DFT results

Within PBEsol+DMFT, Sn₃In₂Pd₃ (space group R3̄m) is found to have a Sommerfeld coefficient γ of 6.152 mJ/(mol K²).
Within DFT (r2SCAN), ZrNaS₂ (space group R3̄m) is found to have an E_above_hull of 9 meV atom⁻¹, a cohesive energy per atom of 4.91 eV atom⁻¹, a density of states at the Fermi level of 0.37 per eV per atom, an unenhanced Sommerfeld coefficient γ of 3.52 mJ/(mol K²) and a ρ_calc of 3.74 g/cc.